Within PBEsol, Cs3TlF6 (space group I4/mmm) is found to have a median energy of the optical transitions of 12.30 eV.
ZnGa2S2TeSe (space group P1) (+0.8% uniaxial strain along [001]) was studied in r2SCAN, where its median energy of the optical transitions equals 5.530 eV, its energy relative to the unstrained cell equals 0.338 meV/atom and its uniaxial stress, positive in tension equals 0.629 GPa.
Within PBEsol, SrSnO3 (space group P4/mbm) (on the lattice of CaSnO3) is found to have a median energy of the optical transitions of 9.078 eV.
Within r2SCAN, Ca2TeSe2 (space group #139) (lattice fixed to that of Ba2TeSe2) is found to have a median energy of the optical transitions of 3.900 eV.
Within rev-vdW-DF2, H8TiN2F6 (space group #164) (2 GPa) is found to have a median energy of the optical transitions of 10.60 eV.
Within rev-vdW-DF2, the magnesium tin zinc oxide Mg2Sn3ZnO6 (space group #6) is found to have a median energy of the optical transitions of 4.794 eV.
the indium lead gallium fluoride InPbGaF6 (space group #149) (lattice fixed to that of InCdGaF6) was studied in r2SCAN, where its median energy of the optical transitions equals 7.209 eV.
Within r2SCAN+rVV10, K2HfBr5I (space group #107) is found to have a median energy of the optical transitions of 7.883 eV.
Within r2SCAN, monoclinic SrBiO3 (ε_biax = +3% in the (010) plane) is found to have a median energy of the optical transitions of 3.933 eV, an energy relative to the unstrained cell of 15.22 meV/atom and a mean in-plane stress, positive in tension of 5.187 GPa.
Pb2Cd3SnSe6 (space group P3m1) was studied in r2SCAN, where its median energy of the optical transitions equals 2.921 eV.
Cs2AgRhCl6 (space group Fm-3m) was studied in HSE06+BSE, where its median energy of the optical transitions equals 6.214 eV.
LaAgSeSO8 (space group #156) was studied in SCAN+rVV10, where its median energy of the optical transitions equals 10.00 eV.